{"formula": "LaCu₂Au₄", "sg": "I4/mmm, tetragonal", "xc": "r2SCAN", "plasma frequency [eV]": 4.49, "vF,rms [×10⁵ m/s]": 5.06, "ρλ [×10⁻¹⁶ Ω m²]": 13.8, "lowest plasma frequency ωp [eV]": 4.37, "highest plasma frequency ωp in any direction [eV]": 4.55, "ρλ product along the best axis [×10⁻¹⁶ Ω m²]": 12.6}
{"formula": "MgPd₇Se₂", "sg": "I4/mmm, tetragonal", "xc": "r2SCAN", "plasma frequency [eV]": 3.83, "vF,rms [×10⁵ m/s]": 3.58, "ρλ [×10⁻¹⁶ Ω m²]": 14.2, "lowest plasma frequency ωp [eV]": 3.67, "highest plasma frequency ωp in any direction [eV]": 4.13, "ρλ product along the best axis [×10⁻¹⁶ Ω m²]": 13.7}
{"formula": "Rh₅Ga₆", "sg": "Immm, orthorhombic", "xc": "r2SCAN", "plasma frequency [eV]": 4.16, "vF,rms [×10⁵ m/s]": 5.68, "ρλ [×10⁻¹⁶ Ω m²]": 17.5, "lowest plasma frequency ωp [eV]": 3.21, "highest plasma frequency ωp in any direction [eV]": 5.52, "ρλ product along the best axis [×10⁻¹⁶ Ω m²]": 9.82}
{"formula": "BaRh₂In", "sg": "P6₃/mmc, hexagonal", "xc": "r2SCAN", "plasma frequency [eV]": 3.64, "vF,rms [×10⁵ m/s]": 3.83, "ρλ [×10⁻¹⁶ Ω m²]": 17.2, "lowest plasma frequency ωp [eV]": 1.92, "highest plasma frequency ωp in any direction [eV]": 4.25, "ρλ product along the best axis [×10⁻¹⁶ Ω m²]": 12.8}
{"formula": "CeZnSbO", "sg": "P4/nmm", "xc": "r2SCAN", "plasma frequency [eV]": 0.29, "vF,rms [×10⁵ m/s]": 1.73, "lowest plasma frequency ωp [eV]": 0.10, "highest plasma frequency ωp in any direction [eV]": 0.34, "degree of spin polarization of the current [%]": 49}
{"formula": "MgAg₂In", "sg": "P6₃/mmc, hexagonal", "xc": "r2SCAN", "plasma frequency [eV]": 6.71, "vF,rms [×10⁵ m/s]": 11.4, "ρλ [×10⁻¹⁶ Ω m²]": 13.0, "lowest plasma frequency ωp [eV]": 5.15, "highest plasma frequency ωp in any direction [eV]": 7.37, "ρλ product along the best axis [×10⁻¹⁶ Ω m²]": 11.2}
{"formula": "CuNi₅Te₈", "sg": "F4̄3m, cubic", "xc": "r2SCAN", "plasma frequency [eV]": 3.43, "vF,rms [×10⁵ m/s]": 4.17, "ρλ [×10⁻¹⁶ Ω m²]": 19.8}
{"formula": "Y₈Pd₂Zn", "sg": "C2/m, monoclinic", "xc": "r2SCAN", "plasma frequency [eV]": 2.22, "vF,rms [×10⁵ m/s]": 2.27, "ρλ [×10⁻¹⁶ Ω m²]": 24.1, "lowest plasma frequency ωp [eV]": 1.89, "highest plasma frequency ωp in any direction [eV]": 2.47, "ρλ product along the best axis [×10⁻¹⁶ Ω m²]": 20.0}
{"formula": "CaNiIn₄", "sg": "Pmma, orthorhombic", "xc": "r2SCAN", "plasma frequency [eV]": 3.94, "vF,rms [×10⁵ m/s]": 6.25, "ρλ [×10⁻¹⁶ Ω m²]": 21.6, "lowest plasma frequency ωp [eV]": 3.18, "highest plasma frequency ωp in any direction [eV]": 4.35, "ρλ product along the best axis [×10⁻¹⁶ Ω m²]": 18.5}
{"formula": "Ba₂RhSn", "sg": "R3m, rhombohedral", "xc": "r²SCAN+rVV10", "plasma frequency [eV]": 2.29, "vF,rms [×10⁵ m/s]": 3.11, "ρλ [×10⁻¹⁶ Ω m²]": 33.9, "lowest plasma frequency ωp [eV]": 0.94, "highest plasma frequency ωp in any direction [eV]": 2.73, "ρλ product along the best axis [×10⁻¹⁶ Ω m²]": 25.1}
{"formula": "Pd5AuAs", "sg": "P4/mmm", "xc": "r2SCAN", "plasma frequency [eV]": 4.03, "vF,rms [×10⁵ m/s]": 4.86, "ρλ [×10⁻¹⁶ Ω m²]": 16.0, "lowest plasma frequency ωp [eV]": 3.81, "highest plasma frequency ωp in any direction [eV]": 4.13, "ρλ product along the best axis [×10⁻¹⁶ Ω m²]": 15.7}
{"formula": "Mg₃Bi", "sg": "Pm3̄m, cubic", "xc": "r2SCAN", "plasma frequency [eV]": 7.10, "vF,rms [×10⁵ m/s]": 11.4, "ρλ [×10⁻¹⁶ Ω m²]": 11.3}
{"formula": "ZrAs2", "sg": "Pnma", "xc": "r2SCAN", "plasma frequency [eV]": 1.76, "vF,rms [×10⁵ m/s]": 4.42, "ρλ [×10⁻¹⁶ Ω m²]": 76.5, "lowest plasma frequency ωp [eV]": 1.14, "highest plasma frequency ωp in any direction [eV]": 2.09, "ρλ product along the best axis [×10⁻¹⁶ Ω m²]": 49.5}
{"formula": "HfTi₂Fe₃", "sg": "P4/mmm, tetragonal", "xc": "r2SCAN", "plasma frequency [eV]": 2.92, "vF,rms [×10⁵ m/s]": 4.55, "ρλ [×10⁻¹⁶ Ω m²]": 28.3, "lowest plasma frequency ωp [eV]": 2.35, "highest plasma frequency ωp in any direction [eV]": 3.16, "ρλ product along the best axis [×10⁻¹⁶ Ω m²]": 24.4}
{"formula": "Ge₂AsTe₄", "sg": "C2/m, monoclinic", "xc": "r²SCAN+rVV10", "plasma frequency [eV]": 3.33, "vF,rms [×10⁵ m/s]": 6.16, "ρλ [×10⁻¹⁶ Ω m²]": 28.3, "lowest plasma frequency ωp [eV]": 2.93, "highest plasma frequency ωp in any direction [eV]": 3.69, "ρλ product along the best axis [×10⁻¹⁶ Ω m²]": 23.7}
{"formula": "TiRhAu", "sg": "Cmcm", "xc": "r2SCAN", "plasma frequency [eV]": 3.62, "vF,rms [×10⁵ m/s]": 3.67, "ρλ [×10⁻¹⁶ Ω m²]": 15.4, "lowest plasma frequency ωp [eV]": 2.93, "highest plasma frequency ωp in any direction [eV]": 4.09, "ρλ product along the best axis [×10⁻¹⁶ Ω m²]": 13.4}
{"formula": "Ba₃Mn₂WO₉", "sg": "P3̄m1, trigonal", "xc": "r²SCAN+U", "plasma frequency [eV]": 0.76, "vF,rms [×10⁵ m/s]": 3.45, "ρλ [×10⁻¹⁶ Ω m²]": 318, "lowest plasma frequency ωp [eV]": 0.48, "highest plasma frequency ωp in any direction [eV]": 0.86, "ρλ product along the best axis [×10⁻¹⁶ Ω m²]": 248}
{"formula": "NbRh3Al2", "sg": "P4/mmm", "xc": "r2SCAN", "plasma frequency [eV]": 5.40, "vF,rms [×10⁵ m/s]": 7.01, "ρλ [×10⁻¹⁶ Ω m²]": 12.2, "lowest plasma frequency ωp [eV]": 5.09, "highest plasma frequency ωp in any direction [eV]": 5.54, "ρλ product along the best axis [×10⁻¹⁶ Ω m²]": 11.0}
{"formula": "VNiIr₆", "sg": "Fmmm, orthorhombic", "xc": "r2SCAN", "plasma frequency [eV]": 5.46, "vF,rms [×10⁵ m/s]": 4.17, "ρλ [×10⁻¹⁶ Ω m²]": 7.66, "lowest plasma frequency ωp [eV]": 4.74, "highest plasma frequency ωp in any direction [eV]": 6.08, "ρλ product along the best axis [×10⁻¹⁶ Ω m²]": 7.12}
{"formula": "Mg₆ZnGa₂", "sg": "C2/m, monoclinic", "xc": "r2SCAN", "plasma frequency [eV]": 6.85, "vF,rms [×10⁵ m/s]": 9.85, "ρλ [×10⁻¹⁶ Ω m²]": 11.1, "lowest plasma frequency ωp [eV]": 6.43, "highest plasma frequency ωp in any direction [eV]": 7.09, "ρλ product along the best axis [×10⁻¹⁶ Ω m²]": 10.2}
{"formula": "MnNiPt₆", "sg": "P4/mmm, tetragonal", "xc": "r2SCAN", "plasma frequency [eV]": 4.49, "vF,rms [×10⁵ m/s]": 3.55, "ρλ [×10⁻¹⁶ Ω m²]": 9.59, "lowest plasma frequency ωp [eV]": 4.23, "highest plasma frequency ωp in any direction [eV]": 4.61, "ρλ product along the best axis [×10⁻¹⁶ Ω m²]": 9.19}
{"formula": "Hf₆P₂S", "sg": "C2/m, monoclinic", "xc": "r2SCAN", "plasma frequency [eV]": 3.06, "vF,rms [×10⁵ m/s]": 3.38, "ρλ [×10⁻¹⁶ Ω m²]": 19.1, "lowest plasma frequency ωp [eV]": 2.76, "highest plasma frequency ωp in any direction [eV]": 3.33, "ρλ product along the best axis [×10⁻¹⁶ Ω m²]": 16.3}
{"formula": "Ca₂Y₂Au₃", "sg": "R3̄m, rhombohedral", "xc": "r2SCAN", "plasma frequency [eV]": 3.47, "vF,rms [×10⁵ m/s]": 4.08, "ρλ [×10⁻¹⁶ Ω m²]": 18.0, "lowest plasma frequency ωp [eV]": 3.00, "highest plasma frequency ωp in any direction [eV]": 4.25, "ρλ product along the best axis [×10⁻¹⁶ Ω m²]": 12.4}
{"formula": "ordered Hf₀.₅Ti₁.₅Mn", "sg": "P4/mmm, tetragonal", "xc": "r2SCAN", "plasma frequency [eV]": 4.40, "vF,rms [×10⁵ m/s]": 3.11, "ρλ [×10⁻¹⁶ Ω m²]": 8.44, "lowest plasma frequency ωp [eV]": 2.65, "highest plasma frequency ωp in any direction [eV]": 5.05, "ρλ product along the best axis [×10⁻¹⁶ Ω m²]": 6.43}
{"formula": "PdPtAgAl", "sg": "P4mm, tetragonal", "xc": "r2SCAN", "plasma frequency [eV]": 7.04, "vF,rms [×10⁵ m/s]": 10.7, "ρλ [×10⁻¹⁶ Ω m²]": 11.3, "lowest plasma frequency ωp [eV]": 6.63, "highest plasma frequency ωp in any direction [eV]": 7.79, "ρλ product along the best axis [×10⁻¹⁶ Ω m²]": 9.29}
{"formula": "InAl₅", "sg": "C2/m, monoclinic", "xc": "r2SCAN", "plasma frequency [eV]": 10.44, "vF,rms [×10⁵ m/s]": 13.9, "ρλ [×10⁻¹⁶ Ω m²]": 6.62, "lowest plasma frequency ωp [eV]": 10.30, "highest plasma frequency ωp in any direction [eV]": 10.63, "ρλ product along the best axis [×10⁻¹⁶ Ω m²]": 6.48}
{"formula": "Cu₂NiSbS₄", "sg": "I4̄2m, tetragonal", "xc": "r2SCAN", "plasma frequency [eV]": 1.70, "vF,rms [×10⁵ m/s]": 2.70, "ρλ [×10⁻¹⁶ Ω m²]": 49.2, "lowest plasma frequency ωp [eV]": 1.25, "highest plasma frequency ωp in any direction [eV]": 1.88, "ρλ product along the best axis [×10⁻¹⁶ Ω m²]": 40.9}
{"formula": "Y₆InSi₂", "sg": "Immm, orthorhombic", "xc": "r2SCAN", "plasma frequency [eV]": 1.34, "vF,rms [×10⁵ m/s]": 1.76, "ρλ [×10⁻¹⁶ Ω m²]": 51.5, "lowest plasma frequency ωp [eV]": 1.32, "highest plasma frequency ωp in any direction [eV]": 1.37, "ρλ product along the best axis [×10⁻¹⁶ Ω m²]": 49.4}
{"formula": "Zr₃Rh₂Si₃", "sg": "Cmcm, orthorhombic", "xc": "r2SCAN", "plasma frequency [eV]": 3.00, "vF,rms [×10⁵ m/s]": 2.97, "ρλ [×10⁻¹⁶ Ω m²]": 18.2, "lowest plasma frequency ωp [eV]": 2.94, "highest plasma frequency ωp in any direction [eV]": 3.06, "ρλ product along the best axis [×10⁻¹⁶ Ω m²]": 16.7}
{"formula": "Sc₁₂Ni₆Au", "sg": "Im3̄, cubic", "xc": "r2SCAN", "plasma frequency [eV]": 1.49, "vF,rms [×10⁵ m/s]": 1.36, "ρλ [×10⁻¹⁶ Ω m²]": 33.3, "degree of spin polarization of the current [%]": -45}
{"formula": "La₂RhZn₄Ga₃", "sg": "P4̄m2, tetragonal", "xc": "r2SCAN", "plasma frequency [eV]": 4.01, "vF,rms [×10⁵ m/s]": 5.28, "ρλ [×10⁻¹⁶ Ω m²]": 17.5, "lowest plasma frequency ωp [eV]": 3.44, "highest plasma frequency ωp in any direction [eV]": 4.26, "ρλ product along the best axis [×10⁻¹⁶ Ω m²]": 15.9}
{"formula": "Ca₃ZnAl₃", "sg": "C2/m, monoclinic", "xc": "r2SCAN", "plasma frequency [eV]": 3.17, "vF,rms [×10⁵ m/s]": 4.29, "ρλ [×10⁻¹⁶ Ω m²]": 22.3, "lowest plasma frequency ωp [eV]": 2.38, "highest plasma frequency ωp in any direction [eV]": 4.00, "ρλ product along the best axis [×10⁻¹⁶ Ω m²]": 14.4}